Calculated properties

Crystal & Symmetry & Theory & N(E$_F$) [per eV per atom] \\
\hline
CsCl-type GdCd & Pm$\bar{3}$m, no. 221 & r²SCAN & 0.57 \\
LaNbMnGe$_2$ & I$\bar{4}$m2, no. 119 & r²SCAN & 0.51 \\
AgSb$_3$ & R$\bar{3}$m, no. 166 & r²SCAN+rVV10 & 0.48 \\
SrGe$_5$ & Imma, no. 74 & r²SCAN & 0.24 \\